DFT results

At the PBEsol level, Ti2MoPd (P4/mmm) shows a unit cell volume of 61.00 Å³ and a number of formula units Z of 1.